In experiments on Ca2GeO4 (γ, olivine type, Pnma), the density is 3.53 g/cm³. With DFT (r2SCAN), we obtain for Ca2GeO4 (P21/c) a rigidity modulus of 45.6 GPa, a Young's modulus of elasticity of 119 GPa, a Poisson's ratio (μ) of 0.30, a ρ<sub>calc</sub> of 3.94 g/cm³, an inverse volume compressibility of 99.1 GPa and an elastic anisotropy index Aᵁ of 0.81.
Calculations on Zr<sub>8</sub>O<sub>3</sub>N<sub>2</sub> (R-3m) with DFT (r2SCAN) yield a phonon-limited resistivity at 300 K along the most conductive direction (r2SCAN) of 88.55 μΩ cm, a ratio of the largest to the smallest principal resistivity calculated with r2SCAN of 1.60, a phonon-limited electrical resistivity at 77 K from the Ziman formula of 16.46 μΩ cm, a temperature coefficient of the phonon-limited resistivity at 300 K in r2SCAN of 0.386 % per K, a r2SCAN Drude scattering time τ at 300 K of 7.8 fs and a Drude plasma frequency calculated with r2SCAN of 2.31 eV.
Calculations on a disordered solid solution of MgTeSe (Se content 37.5%) (P6<sub>3</sub>mc) with r2SCAN+rVV10 yield a mean nearest-neighbor Mg–Te bond distance of 2.77 Å and a mean nearest-neighbor Mg–Se bond distance of 2.60 Å.
Calculations on a Se substitutional on P in BaP<sub>10</sub> (Cmc2<sub>1</sub>) (site 4a: 0 0.19 0.58) with r2SCAN with HSE06 band edges yield a ZPL (h⁺ capture at q = 0) of 1.31 eV, a reorganization energy for hole capture by the q = 0 defect of 0.64 eV, an average phonon energy for hole capture in charge state 0 of 17 meV, a lower-bound Huang-Rhys factor for capture of a hole by the defect with charge 0 of 38.8, a classical activation energy for non-radiative capture of a hole by the defect with charge 0 of 0.17 eV and an E<sub>em</sub> (radiative h⁺ capture, initial charge 0) of 0.67 eV.
With r2SCAN+rVV10, we obtain for RbAgZrCl<sub>6</sub> (P-31c) a splitting of the top two valence bands of 0.00 eV.
With DFT (r2SCAN), we obtain for Ba<sub>5</sub>Sc<sub>6</sub>O<sub>14</sub> (Cmc2<sub>1</sub>) a highest polar longitudinal optical phonon frequency of 745 cm^-1.
With r2SCAN+rVV10, we obtain for C<sub>16</sub>H<sub>17</sub>BrN<sub>2</sub>O<sub>4</sub> (P-1) a per-atom electron population of the occupied C(2p) states of 2.7, a DOS-weighted average of E − E<sub>VBM</sub> over occupied C 2p states of -5.74 eV, a per-atom electron population of the occupied H(1s) states of 0.7, a DOS-weighted average of E − E<sub>VBM</sub> over occupied H 1s states of -5.88 eV, a per-atom electron population of the occupied O(2p) states of 4.3 and a DOS-weighted average of E − E<sub>VBM</sub> over occupied O 2p states of -5.00 eV.
With DFT (r2SCAN), we obtain for a neutral vacant Ti site in Ti<sub>3</sub>O<sub>3</sub>N<sub>2</sub> (Cmcm) (4c site (0, 0.2, 0.25), under Ti-rich conditions) a defect formation energy of 8.72 eV.
With DFT (r2SCAN), we obtain for BiPtSbO6 (P-31c) a NN Sb–O separation of 2.00 Å, a NN Pt–O separation of 2.01 Å and a NN Bi–O separation of 2.38 Å.
With PET-OMat-S (machine-learned potential), we obtain for Ti<sub>6</sub>O (P-31m) ([0001] axis strained uniaxially by +3.6%) (remark: without LO-TO splitting) a maximum zone-center phonon frequency (no LO-TO splitting) of 477 cm^-1.
With r2SCAN+rVV10, we obtain for a (100)-oriented HfSe<sub>2</sub>S surface (P2<sub>1</sub>/m) an E<sub>surf</sub> of 0.33 J m⁻².
With DFT (r2SCAN), we obtain for barium digermanate (Cmce) an average linear thermal expansion coefficient at 300 K of 10.5 ppm/K, an α<sub>L</sub> (full QHA, 300 K) of 11.4 ppm/K, a thermodynamic Gruneisen parameter (300 K) of 1.26, a thermal pressure coefficient γ<sub>V</sub> at 300 K of 3.2 MPa/K, a volumetric expansion from zero-point vibrations relative to the static lattice of 0.73 % of volume and an average atomic volume at 300 K of 12.45 A^3/atom.
With r2SCAN+U, we obtain for manganese(II) metavanadate (C2/m) a Curie point T<sub>c</sub> of 33 K, a molecular-field ordering temperature of 82 K, a Curie–Weiss temperature of 82 K and an energy width of the spin-wave spectrum of 15 meV.
Calculations on SrYInSnO6 (R3) with MACE-MPA-0 (machine-learned potential) yield a bulk modulus K of 125 GPa.
With Meep, on r2SCAN+U with the gap of HSE06, we obtain for CuMg<sub>9</sub>O<sub>10</sub> (C2/m) a WGP ER (λ = 365 nm) of 0.0 dB and a transmission of the wire grid at 365 nm of 96 %.
With DFT (r2SCAN), we obtain for a (111)-oriented CaCu<sub>4</sub>Zn<sub>5</sub>In<sub>2</sub> surface (P4/mbm) an E<sub>surf</sub> of 1.14 J m⁻².
With hybrid DFT (HSE06), we obtain for N2S3Cl2 (P21) a calculated band-gap energy of 1.91 eV.
With r2SCAN+rVV10 with HSE06 band edges, we obtain for a P substitutional on S in CsPrS<sub>2</sub> (R-3m) (under the most favorable growth conditions for the defect) (remark: further charges may be stable) a defect formation energy at mid-gap of 1.48 eV.
Calculations on KTm2Cu3Se5 (Cmcm) with DFT (r2SCAN) yield a C<sub>11</sub> of 117 GPa, a C<sub>12</sub> of 40.8 GPa, a C<sub>13</sub> of 16.9 GPa, a C<sub>22</sub> of 85.8 GPa, a C<sub>23</sub> of 25.0 GPa and a C<sub>33</sub> of 105 GPa.
With MACE-MPA-0 (machine-learned potential), we obtain for the (10-10) surface of Pd3Cu (P63/mmc) (9.3 Å film) an E<sub>surf</sub> of 1.35 J m⁻².
With DFT (r2SCAN), we obtain for Mg<sub>2</sub>Ni<sub>3</sub>As (P6<sub>3</sub>/mmc) a per-atom electron population of the occupied Ni(3d) states of 8.9, an occupied Ni 3d band center relative to the Fermi level of -1.99 eV, a per-atom electron population of the occupied As(4s) states of 1.7, an occupied As 4s band center relative to the Fermi level of -12.32 eV, a per-atom electron population of the occupied As(4p) states of 4.2 and an occupied As 4p band center relative to the Fermi level of -5.04 eV.
Calculations on As<sub>2</sub>SSe<sub>2</sub> (R-3m) (+2.4% strain along [11-20], no Poisson relaxation) with rev-vdW-DF2 (remark: doubtful: the gap is so narrow that the bands may be inverted) yield a harmonic average of the effective mass of holes over crystal directions of 0.224 m₀.
With r2SCAN+rVV10, we obtain for Hg2SiSe4 (I-4) an average volume of mercury atoms by Bader partitioning of 25.8 Å^3, an average volume of silicon atoms by Bader partitioning of 8.8 Å^3 and an average volume of selenium atoms by Bader partitioning of 30.1 Å^3.
With DFT (r2SCAN), we obtain for Ti5GaSb3 (P63/mcm) an EFG tensor eigenvalue V<sub>zz</sub> for Ga of 3.00 ×10²¹ V/m², an asymmetry parameter of the electric field gradient at Ga of 0.00, a size of the Ga NMR quadrupolar coupling C<sub>Q</sub> of 12.4 MHz, a highest nuclear quadrupole resonance frequency of gallium of 6.21 MHz, an EFG tensor eigenvalue V<sub>zz</sub> for Sb of -7.99 ×10²¹ V/m² and an asymmetry parameter of the electric field gradient at Sb of 0.62.